Simulation summary

tetragonal Au₅CaIn (I4̄m2, #119)
functional: DFT (r2SCAN)
ε_2^inter(0.5 eV): 56
ε_2^inter(0.75 eV): 59
ε_2^inter(1 eV): 42
ε_2^inter(1.25 eV): 30
ε_2^inter(1.5 eV): 26
ε_2^inter(2 eV): 21

tetragonal Co₂FeSn₄ (I4/mmm, #139)
functional: DFT (PBEsol)
E_f: 0.11 eV atom⁻¹

Im-3m Ta(100) on R-3c Ga2O3(01-12)
functional: r2SCAN+rVV10
minimum distance across the interface d_min: 2.03 Å
interfacial dipole shift: -0.14 eV

orthorhombic CdTe₃Zn₂ (Cmc2₁, #36)
functional: DFT (r2SCAN)
conduction-band effective mass: 0.11 m₀

LaRhN3 (Cmmm)
functional: DFT (r2SCAN)
reflectivity (450 nm): 43 %
reflectivity (550 nm): 42 %
reflectivity (633 nm): 37 %
reflectivity (650 nm): 37 %

tetragonal AgAlIn₄Se₈ (P4̄2m, #111)
functional: r2SCAN+rVV10
conduction-band effective mass: 0.17 m₀

YAg3S3 (R-3)
functional: DFT (r2SCAN)
B/G: 7.12
longitudinal wave velocity: 3.90 km/s
v_t: 1.34 km/s
mean sound velocity v_m: 1.52 km/s
θ_Debye: 163 K
lower limit of lattice thermal conductivity: 0.47 W/mK

monoclinic B₃O₈Rb₂Sb (P2₁/c, #14)
functional: DFT (r2SCAN)
K_0: 60 GPa

Pd6AuAs (C2/m)
functional: DFT (r2SCAN)
Drude plasma energy ħΩ_p: 4.56 eV
square root of the mean-square Fermi velocity: 4.77 ×10⁵ m/s
electrical resistivity times electron MFP: 12.4 ×10⁻¹⁶ Ω m²
lowest Drude plasma frequency: 4.22 eV
plasma frequency along the direction where it is highest: 4.80 eV
product of resistivity and electron mean free path along the most favourable axis: 11.0 ×10⁻¹⁶ Ω m²

orthorhombic Ag₂GeS₂Te₂Zn (Fmm2, #42), on the lattice of Ag2ZnSnS2Te2
functional: DFT (PBEsol)
frequency of the lowest Γ-point optical mode (negative values denote imaginary frequencies): 38.29 1/cm

SrAu2AgZn2 (C2/m)
functional: DFT (r2SCAN)
average volume per atom: 20.6 Å^3/atom

orthorhombic Ga₇Ni₅Sc (Imm2, #44)
functional: DFT (r2SCAN)
shear modulus: 71.0 GPa
modulus of elasticity: 183 GPa
ν: 0.29
density ρ: 7.86 g cm⁻³
bulk modulus (K): 142 GPa
universal elastic anisotropy index: 0.11